At the r2SCAN+rVV10 with HSE06 band edges level, the point defect V_Mg in Mg2CdSeS2 in Cmc21, No. 36 (optimal growth conditions for forming the defect) (remark: further charges may be stable) shows a formation energy at the VBM for charge state -2 of 5.58 eV.
According to r2SCAN with HSE06 band edges, the point defect Ca_i in CaCuN in P42/mmc, No. 131 (optimal growth conditions for forming the defect) (remark: further charges may be stable) has a formation energy at the VBM for charge state +2 of 1.75 eV, a formation energy at the VBM for charge state +1 of 3.08 eV and a formation energy at the VBM for charge state 0 of 4.45 eV.
According to r2SCAN+rVV10 with HSE06 band edges, the point defect V_Pd in Pd(IO3)2 in Pbca, No. 61 (chemical potentials set by the host's decomposition products) has a formation energy at the VBM for charge state +2 of 2.12 eV, a formation energy at the VBM for charge state 0 of 2.55 eV and a formation energy at the VBM for charge state -2 of 4.14 eV.
According to r2SCAN with HSE06 band edges, Au on Si's site in zinc-blende GeSi in F-43m (in the growth that favours it most) (remark: further charges may be stable) has a formation energy at the VBM for charge state 0 of 1.54 eV, a formation energy at the VBM for charge state -1 of 2.16 eV, a formation energy at the VBM for charge state -2 of 3.39 eV and a formation energy at the VBM for charge state -3 of 5.01 eV.
According to r2SCAN with HSE06 band edges, Ni on Ge's site in BeGeAs2 in I-42d (in the growth that favours it most) has a formation energy at the VBM for charge state +2 of 2.51 eV, a formation energy at the VBM for charge state +1 of 2.20 eV, a formation energy at the VBM for charge state 0 of 1.88 eV, a formation energy at the VBM for charge state -1 of 2.17 eV, a formation energy at the VBM for charge state -2 of 3.12 eV and a formation energy at the VBM for charge state -3 of 4.92 eV.
At the r2SCAN with HSE06 band edges level, the point defect S_i in Be2SeS in I-42d, No. 122 (optimal growth conditions for forming the defect) shows a formation energy at the VBM for charge state +2 of 3.00 eV, a formation energy at the VBM for charge state +1 of 3.40 eV, a formation energy at the VBM for charge state 0 of 4.00 eV and a formation energy at the VBM for charge state -2 of 10.87 eV.
According to r2SCAN with HSE06 band edges, interstitial Ta in M-type LuTaO4 in C2/c (in the growth that favours it most) has a formation energy at the VBM for charge state -1 of 9.76 eV.
At the r2SCAN with HSE06 band edges level, the point defect H_i in CuAu-ordered GaAlN2 in P-4m2, No. 115 (optimal growth conditions for forming the defect) shows a formation energy at the VBM for charge state +1 of -0.08 eV and a formation energy at the VBM for charge state -1 of 5.70 eV.
At the r2SCAN with HSE06 band edges level, the point defect Ba_K in K4SnO4 in P-1, No. 2 (most favourable growth environment for this defect, position 2i, (x, y, z) = (0.26, 0.91, 0.33)) (remark: further charges may be stable) shows a formation energy at the VBM for charge state +1 of -2.67 eV.
According to r2SCAN with HSE06 band edges, interstitial V in columbite-type MgV2O6 in Pbcn (in the growth that favours it most) (remark: further charges may be stable) has a formation energy at the VBM for charge state +5 of -9.12 eV, a formation energy at the VBM for charge state +4 of -7.07 eV, a formation energy at the VBM for charge state +3 of -4.63 eV, a formation energy at the VBM for charge state +2 of -2.27 eV, a formation energy at the VBM for charge state +1 of 0.25 eV and a formation energy at the VBM for charge state 0 of 2.77 eV.
At the r2SCAN with HSE06 band edges level, Gd on Ag's site in Ag2ZnSnS4 in I-4 (site 2c at 0 0.5 0.25, in the growth that favours it most) shows a formation energy at the VBM for charge state 0 of 2.64 eV.
At the r2SCAN with HSE06 band edges level, the point defect V_O in TmMoO4F in C2/m, No. 12 (8j position, fractional coordinates 0.21, 0.31, 0.16, at the defect's most favourable allowed chemical potentials) (remark: further charges may be stable) shows a formation energy at the VBM for charge state +2 of -5.09 eV, a formation energy at the VBM for charge state +1 of -1.73 eV, a formation energy at the VBM for charge state 0 of 3.00 eV and a formation energy at the VBM for charge state -1 of 8.04 eV.
At the r2SCAN+rVV10 with HSE06 band edges level, indium-site terbium in In2GeSe in I-42d (in the growth that favours it most) (remark: further charges may be stable) shows a formation energy at the VBM for charge state +2 of 2.22 eV and a formation energy at the VBM for charge state 0 of 2.26 eV.
According to r2SCAN with HSE06 band edges, the point defect S_P in RuP3 in P-1, No. 2 (most favourable growth environment for this defect, position 2i, (x, y, z) = (0.18, 0.05, 0.94)) (remark: further charges may be stable) has a formation energy at the VBM for charge state +1 of -0.62 eV and a formation energy at the VBM for charge state 0 of 1.29 eV.
According to r2SCAN with HSE06 band edges, the point defect Co_Ca in scheelite-type CaSeO4 (chemical potentials set by the host's decomposition products) (remark: further charges may be stable) has a formation energy at the VBM for charge state +3 of 0.41 eV, a formation energy at the VBM for charge state +2 of 1.19 eV, a formation energy at the VBM for charge state +1 of 0.82 eV, a formation energy at the VBM for charge state 0 of 1.99 eV, a formation energy at the VBM for charge state -1 of 6.27 eV and a formation energy at the VBM for charge state -2 of 10.40 eV.
According to r2SCAN with HSE06 band edges, interstitial O in Ti3GeO8 in C222 (in the growth that favours it most) has a formation energy at the VBM for charge state +3 of -0.27 eV, a formation energy at the VBM for charge state +2 of 0.41 eV, a formation energy at the VBM for charge state +1 of 1.82 eV, a formation energy at the VBM for charge state 0 of 2.78 eV and a formation energy at the VBM for charge state -1 of 5.80 eV.
At the r2SCAN+rVV10 with HSE06 band edges level, Sb on Ge's site in Ag2CdGeTeSe3 in Cm (in the growth that favours it most) shows a formation energy at the VBM for charge state +1 of 0.48 eV, a formation energy at the VBM for charge state 0 of 0.95 eV and a formation energy at the VBM for charge state -1 of 1.80 eV.
At the r2SCAN with HSE06 band edges level, the point defect V_Mg in MgCdO2 in Cm, No. 8 (2a site at x = 0, y = 0, z = 0, growth conditions giving the lowest defect formation energy) (remark: further charges may be stable) shows a formation energy at the VBM for charge state +4 of 4.18 eV, a formation energy at the VBM for charge state +2 of 3.46 eV, a formation energy at the VBM for charge state +1 of 4.15 eV, a formation energy at the VBM for charge state 0 of 5.08 eV, a formation energy at the VBM for charge state -1 of 5.44 eV and a formation energy at the VBM for charge state -2 of 7.40 eV.
According to r2SCAN with HSE06 band edges, the point defect Ti_Bi in sillenite-type Bi12TiO20 (optimal growth conditions for forming the defect) (remark: further charges may be stable) has a formation energy at the VBM for charge state 0 of 2.21 eV and a formation energy at the VBM for charge state -1 of 6.07 eV.
At the r2SCAN with HSE06 band edges level, Fe on V's site in Ba3V2O8 in R-3m (in the growth that favours it most) (remark: further charges may be stable) shows a formation energy at the VBM for charge state +1 of -1.78 eV, a formation energy at the VBM for charge state 0 of 0.46 eV, a formation energy at the VBM for charge state -1 of 3.36 eV and a formation energy at the VBM for charge state -2 of 7.03 eV.
According to r2SCAN with HSE06 band edges, the point defect Te_Sb in Y3Cu3Sb4 in I-43d, No. 220 (optimal growth conditions for forming the defect) has a formation energy at the VBM for charge state +1 of 0.48 eV and a formation energy at the VBM for charge state 0 of 1.10 eV.
According to r2SCAN with HSE06 band edges, the point defect V_Si in BaHfSi3O9 in P-6c2, No. 188 (optimal growth conditions for forming the defect) has a formation energy at the VBM for charge state +2 of 3.58 eV, a formation energy at the VBM for charge state +1 of 4.75 eV, a formation energy at the VBM for charge state 0 of 6.23 eV, a formation energy at the VBM for charge state -1 of 8.86 eV, a formation energy at the VBM for charge state -2 of 11.85 eV and a formation energy at the VBM for charge state -3 of 15.29 eV.
According to r2SCAN with HSE06 band edges, the point defect Hf_K in K2HfH6 in P-62m, No. 189 (chemical potentials set by the host's decomposition products) has a formation energy at the VBM for charge state +3 of -5.38 eV, a formation energy at the VBM for charge state +2 of -2.77 eV, a formation energy at the VBM for charge state +1 of 0.59 eV, a formation energy at the VBM for charge state 0 of 4.10 eV, a formation energy at the VBM for charge state -1 of 8.48 eV and a formation energy at the VBM for charge state -2 of 13.73 eV.
At the r2SCAN+rVV10 with HSE06 band edges level, interstitial Li in Mg3Sb2 in P-3m1 (in the growth that favours it most) shows a formation energy at the VBM for charge state +1 of 0.21 eV and a formation energy at the VBM for charge state 0 of 0.83 eV.